First-principles data

GeSiO4 (P3121) was studied in DFT-r2SCAN, where its Ge-projected mean phonon frequency equals 307 1/cm, its Si-projected mean phonon frequency equals 595 1/cm and its O-projected mean phonon frequency equals 521 1/cm.

Within r2SCAN+U, CrHfNbO$_{6}$ (P4$_{2}$nm, no. 102) is found to have a Cr-projected mean phonon frequency of 303 1/cm, a Hf-projected mean phonon frequency of 147 1/cm, a Nb-projected mean phonon frequency of 241 1/cm and an O-projected mean phonon frequency of 451 1/cm.

Cs$_{2}$UO$_{4}$ (I4/mmm, no. 139) was studied in DFT-r2SCAN, where its Cs-projected mean phonon frequency equals 71 1/cm, its U-projected mean phonon frequency equals 161 1/cm and its O-projected mean phonon frequency equals 333 1/cm.

Within r2SCAN+U, U(PO$_{4}$)Cl (Cmcm, no. 63) is found to have a U-projected mean phonon frequency of 120 1/cm, a P-projected mean phonon frequency of 646 1/cm, an O-projected mean phonon frequency of 481 1/cm and a Cl-projected mean phonon frequency of 160 1/cm.

MgNi$_{3}$B$_{2}$ (P6$_{4}$22, no. 181) was studied in DFT-r2SCAN, where its mean vibrational frequency equals 333 1/cm, its Debye temperature Θ$_{D}$ based on the mean phonon frequency ⟨ω⟩ equals 640 K, its largest gap in the vibrational density of states (VDOS) equals 67 1/cm, its vibrational energy at 0 K equals 62.0 meV/atom and its isochoric specific heat capacity (298 K) equals 0.535 J/(g K).

Within DFT-r2SCAN, beta-YF3-type SmF$_{3}$ is found to have a Sm-projected mean phonon frequency of 153 1/cm and a F-projected mean phonon frequency of 293 1/cm.

Within r2SCAN+U, MgMn2GaO6 (P1) is found to have a mean vibrational frequency of 391 1/cm, a Debye temperature Θ$_{D}$ based on the mean phonon frequency ⟨ω⟩ of 749 K, a largest gap in the vibrational density of states (VDOS) of 0 1/cm, a vibrational energy at 0 K of 72.7 meV/atom and an isochoric specific heat capacity (298 K) of 0.614 J/(g K).

CaMn$_{2}$Bi$_{2}$ (P$\bar{3}$m1, no. 164) was studied in r2SCAN+rVV10, where its Ca-projected mean phonon frequency equals 147 1/cm, its Mn-projected mean phonon frequency equals 145 1/cm and its Bi-projected mean phonon frequency equals 79 1/cm.

Within r2SCAN+U, Fe$_{3}$(O$_{2}$)$_{4}$(PO$_{4}$)$_{2}$ (C2/m, no. 12) is found to have a mean vibrational frequency of 427 1/cm, a Debye temperature Θ$_{D}$ based on the mean phonon frequency ⟨ω⟩ of 819 K, a largest gap in the vibrational density of states (VDOS) of 236 1/cm, a vibrational energy at 0 K of 79.4 meV/atom and an isochoric specific heat capacity (298 K) of 0.771 J/(g K).

GdMoN3 (C2/c) was studied in DFT-r2SCAN, where its Gd-projected mean phonon frequency equals 118 1/cm, its Mo-projected mean phonon frequency equals 281 1/cm and its N-projected mean phonon frequency equals 499 1/cm.

Zn$_{2}$AlAsO$_{6}$ (C2/c, no. 15) was studied in DFT-r2SCAN, where its Zn-projected mean phonon frequency equals 194 1/cm, its Al-projected mean phonon frequency equals 419 1/cm, its As-projected mean phonon frequency equals 315 1/cm and its O-projected mean phonon frequency equals 505 1/cm.

Sm3RuO7 (Amm2) was studied in DFT-r2SCAN, where its Sm-projected mean phonon frequency equals 135 1/cm, its Ru-projected mean phonon frequency equals 264 1/cm and its O-projected mean phonon frequency equals 410 1/cm.

Within r2SCAN+rVV10, Ag$_{4}$TiTe$_{4}$ (I$\bar{4}$2m, no. 121) is found to have an Ag-projected mean phonon frequency of 87 1/cm, a Ti-projected mean phonon frequency of 226 1/cm and a Te-projected mean phonon frequency of 112 1/cm.

K$_{2}$ZnH$_{4}$ (Pnma, no. 62) was studied in DFT-r2SCAN, where its K-projected mean phonon frequency equals 106 1/cm, its Zn-projected mean phonon frequency equals 129 1/cm and its H-projected mean phonon frequency equals 883 1/cm.

Cs$_{2}$Sn(NH$_{2}$)$_{6}$ (P$\bar{3}$, no. 147) was studied in r2SCAN+rVV10, where its Cs-projected mean phonon frequency equals 61 1/cm, its Sn-projected mean phonon frequency equals 160 1/cm, its N-projected mean phonon frequency equals 467 1/cm and its H-projected mean phonon frequency equals 1621 1/cm.

ordered CaZr$_{0.5}$Ti$_{0.5}$O$_{3}$ (P2$_{1}$/c, no. 14) was studied in DFT-r2SCAN, where its Ca-projected mean phonon frequency equals 206 1/cm, its Zr-projected mean phonon frequency equals 228 1/cm, its Ti-projected mean phonon frequency equals 301 1/cm and its O-projected mean phonon frequency equals 402 1/cm.

Within DFT-r2SCAN, Ge$_{3}$Sb$_{4}$O$_{12}$ (I$\bar{4}$3d, no. 220) is found to have a Ge-projected mean phonon frequency of 298 1/cm, a Sb-projected mean phonon frequency of 162 1/cm and an O-projected mean phonon frequency of 432 1/cm.

Within DFT-r2SCAN, o-P$_{2}$O$_{5}$ is found to have a P-projected mean phonon frequency of 631 1/cm and an O-projected mean phonon frequency of 544 1/cm.

Within r2SCAN+rVV10, Cr(N$_{2}$H$_{5}$)$_{2}$(SO$_{4}$)$_{2}$ (P$\bar{1}$, no. 2) is found to have a Cr-projected mean phonon frequency of 223 1/cm, a N-projected mean phonon frequency of 707 1/cm, a H-projected mean phonon frequency of 1800 1/cm, a S-projected mean phonon frequency of 670 1/cm and an O-projected mean phonon frequency of 494 1/cm.

Ca3SbP (Pnma) was studied in r2SCAN+rVV10, where its Ca-projected mean phonon frequency equals 160 1/cm, its Sb-projected mean phonon frequency equals 86 1/cm and its P-projected mean phonon frequency equals 245 1/cm.

Within DFT-r2SCAN, ScInO$_{3}$ (P6$_{3}$/mmc, no. 194) is found to have a Sc-projected mean phonon frequency of 315 1/cm, an In-projected mean phonon frequency of 157 1/cm and an O-projected mean phonon frequency of 416 1/cm.

Within r2SCAN+rVV10, AgCdInSe$_{3}$ (Cm, no. 8) is found to have an Ag-projected mean phonon frequency of 74 1/cm, a Cd-projected mean phonon frequency of 97 1/cm, an In-projected mean phonon frequency of 121 1/cm and a Se-projected mean phonon frequency of 147 1/cm.

CuCrGeS$_{4}$ (Imma, no. 74) was studied in DFT-r2SCAN, where its mean vibrational frequency equals 236 1/cm, its Debye temperature Θ$_{D}$ based on the mean phonon frequency ⟨ω⟩ equals 454 K, its largest gap in the vibrational density of states (VDOS) equals 0 1/cm, its vibrational energy at 0 K equals 44.0 meV/atom and its isochoric specific heat capacity (298 K) equals 0.489 J/(g K).

Mg$_{2}$BN$_{2}$Cl (Pbca, no. 61) was studied in DFT-r2SCAN, where its Mg-projected mean phonon frequency equals 274 1/cm, its B-projected mean phonon frequency equals 791 1/cm, its N-projected mean phonon frequency equals 595 1/cm and its Cl-projected mean phonon frequency equals 155 1/cm.